DFT results

1. CaAgSI in R-3m: rVV10 unit cell volume (hexagonal axes) 667.0 Å³, number of atoms in the cell 24, volume per atom 27.79 Å³
2. TaMo2 in P4/mmm: SevenNet-0 (machine-learned potential) volume of the conventional unit cell (Z = 2) 100.2 Å³
3. Hf3TaC2N2 in Cmmm: DFT (LDA) unit-cell volume (16 atoms) 180.5 Å³, volume per atom 11.28 Å³
4. Mn2Ga5 in P4/mbm: SevenNet-l3i5 (machine-learned potential) unit-cell volume (Z = 2) 209.2 Å³, volume per atom 14.94 Å³
5. CdPb2Se3 in P-3m1: DFT-HSE06 unit cell volume 162.7 Å³, number of atoms in the cell 6
6. BaIn2Bi in Cmcm: r²SCAN+rVV10 volume of the conventional unit cell 541.6 Å³, number of atoms in the cell 16
7. CdI2-type GeI2: r²SCAN+rVV10 unit cell volume 106.5 Å³, number of formula units Z 1
8. Ag4Co3IrTe8 in R-3m: DFT-r2SCAN volume of the conventional unit cell (hexagonal axes, Z = 3) 1234 Å³, volume per atom 25.70 Å³
9. HoIr2 in Fd-3m: revPBE unit cell volume (24 atoms) 437.0 Å³
10. Li7Sn2 in Cmmm: DFT-PBEsol unit cell volume (36 atoms) 618.6 Å³, volume per atom 17.18 Å³
11. CuAuInAlTe4 in C2: PET-OMAD-S (machine-learned potential) unit cell volume 475.2 Å³, number of atoms in the cell 16
12. ZrTiSe4 in C2: rVV10 unit-cell volume 1168 Å³, number of formula units Z 8
13. PtAuAl4 in P4/mmm: rMS-RPBEl unit cell volume (6 atoms) 107.2 Å³
14. orthorhombic perovskite LaCrO3: r²SCAN+U volume of the unit cell (20 atoms) 235.8 Å³, volume per atom 11.79 Å³
15. MoNi5Si6 in P4mm: mBEEF conventional cell volume (Z = 1) 140.4 Å³, volume per atom 11.70 Å³
16. Cu2Fe2WS5 in P1: r²SCAN+rVV10 unit cell volume 885.0 Å³, number of atoms in the cell 50
17. Mn2Ag15O3 in P-3m1: DFT-r2SCAN cell volume V 314.0 Å³, number of atoms in the cell 20
18. HfTiSi4 in F222: DFT-PBEsol conventional cell volume 355.9 Å³, number of formula units Z 4, volume per atom 14.83 Å³
19. Cd7S2Se2Te3 in C2/m: DFT-PBEsol unit cell volume (28 atoms) 662.2 Å³, volume per atom 23.65 Å³
20. LaPaO4 in I41/amd: DFT-HSE06 cell volume V 331.9 Å³, number of atoms in the cell 24
21. CoNiB in Ima2: DFT-PBE conventional cell volume 104.2 Å³, number of formula units Z 4
22. Nb7Rh in R-3m: DFT-r2SCAN unit-cell volume (hexagonal axes) 834.2 Å³, number of formula units Z 6
23. Nb2RuPt in P4/mmm: PET-OMat-S (machine-learned potential) unit-cell volume 65.39 Å³, number of formula units Z 1, volume per atom 16.35 Å³
24. AlIn in Imma: PET-OMAD-S (machine-learned potential) conventional cell volume 338.9 Å³, number of formula units Z 8, volume per atom 21.18 Å³